Calculated properties

Zn2VIO7 [Pc, no. 7]
functional: r²SCAN shifted to the HSE06 gap
long-wavelength index of refraction: 2.07
electronic contribution to the dielectric constant: 4.27
RI at 589 nm: 2.13
Δn(λ → ∞): 0.128
birefringence value (Δn) at λ = 589 nm: 0.145
Abbe's number: 23

Y(SeH)Se [Pmn2_1, no. 31]
functional: r²SCAN+rVV10
hole effective mass along b: 0.59 m₀
c-axis hole effective mass: 1.2 m₀
hole mass along the a-axis: 1.3 m₀

AgZn3GaS5 [P1], (021) surface, ending in AgZn3GaS4 over S, from the bulk band edges
functional: DFT (r2SCAN)
surface electron affinity (EA): 3.88 eV

AgCu2PS4 [I-42m, no. 121], temp. 300 K
functional: DFT (r2SCAN)
phonon frequency below which 50% of the heat is carried for a grain size of 100 nm: 47 cm-1
phonon frequency below which 90% of the heat is carried for a grain size of 100 nm: 99 cm-1

Lu2BiSbO6 [R3, no. 146], (0001) biaxial strain, ε = -1%
functional: DFT (PBEsol)
lowest zone-center optical phonon frequency (negative if imaginary): 79.40 cm-1
mean high-frequency relative permittivity: 5.235
n∞ (orientational average): 2.288
linear birefringence (e-ray index minus o-ray index): -0.047

Sr2Au2Sb [Immm, no. 71]
functional: r²SCAN+rVV10
interband ε2 at 0.5 eV: 9.4
interband ε2 at 0.75 eV: 7.1
interband ε2 at 1 eV: 9.2
interband ε2 at 1.25 eV: 11
interband ε2 at 1.5 eV: 15
interband ε2 at 2 eV: 14

Ca6Se5S [C2/m], (131) surface, ending in Ca6Se5S over Ca6Se5S, from the bulk band edges
functional: r²SCAN+rVV10
surface ionization potential (IP): 4.96 eV

pyrochlore indium germanate, (110) facet, outermost layer half a layer of O, subsurface half a layer of InGe, half a layer of O and InGeO3, from the bulk band edges
functional: DFT (r2SCAN)
surface ionization potential (IP): 7.15 eV

Li2Al2CrSbO8 [Cm, no. 8]
functional: r²SCAN+U
avg. Bader vol. (Li): 2.8 Å³
avg. Bader vol. (Al): 3.2 Å³
avg. Bader vol. (Cr): 7.5 Å³
avg. Bader vol. (Sb): 9.1 Å³
avg. Bader vol. (O): 13.2 Å³

BaY2F8 [C2/m], holes
functional: HSE06 + SOC
remark: The holes are so heavy that they may hop rather than move in bands, which the calculation assumes
Seebeck coefficient S at T = 900 K and doping concentration 1e+18 cm⁻³: 866 μV K⁻¹
Seebeck coefficient S at T = 900 K and doping concentration 1e+19 cm⁻³: 668 μV K⁻¹
Seebeck coefficient S at T = 900 K and doping concentration 1e+20 cm⁻³: 470 μV K⁻¹
Seebeck coefficient S at T = 900 K and doping concentration 1e+21 cm⁻³: 273 μV K⁻¹

LaGaTe2 [P2_1/m, no. 11], (001) facet
functional: r²SCAN+rVV10
specific surface energy: 0.60 J m⁻²

La2Zn3Ga5 [Ibam, no. 72]
functional: DFT (r2SCAN)
La 5d partial density of states at the Fermi level per eV per La atom: 0.37
La 4f partial density of states at the Fermi level per eV per La atom: 0.092
Zn 3d partial density of states at the Fermi level per eV per Zn atom: 0.010
Ga 4s partial density of states at the Fermi level per eV per Ga atom: 0.039
Ga 4p partial density of states at the Fermi level per eV per Ga atom: 0.21

ThSe2 (001) (Pnma) covered by Cu (111) (Fm-3m)
functional: r²SCAN+rVV10
minimum atom–atom distance between film and substrate: 2.51 Å
interfacial dipole: 0.916 eV

Mg2SnSiP4 [I-4, no. 82]
functional: GLLB-SC
hole effective mass mh* harmonically averaged over directions: 0.564 m₀

Cu4CdZnSn2S8 [P-42m]
functional: r²SCAN + SOC
remark: The undoped crystal's own electrons and holes change the coefficient by 10 μV/K or more up to 10¹⁹ per cm³ at 600 K and up to 10²⁰ at 900 K, and the second set's often at heavier doping and lower temperature too. Those values, of which some even have their sign reversed, hang on the gap, and on giving electrons and holes the same relaxation time. r2SCAN usually makes a gap too narrow. HSE06 gives these bands a gap of 1.13 eV
300 K thermoelectric power (TEP) without doping: -375 μV K⁻¹
600 K thermoelectric power (TEP) without doping: -174 μV K⁻¹
900 K thermoelectric power (TEP) without doping: -119 μV K⁻¹

LiGa4I5 [I4, no. 79]
functional: r²SCAN+rVV10 shifted to the HSE06 gap
long-wavelength index of refraction: 2.70
electronic contribution to the dielectric constant: 7.30
RI at 589 nm: 3.10
Δn(λ → ∞): 0.059
birefringence value (Δn) at λ = 589 nm: 0.152
direct-transition absorption onset at α = 1 × 10⁴ cm⁻¹: 2.26 eV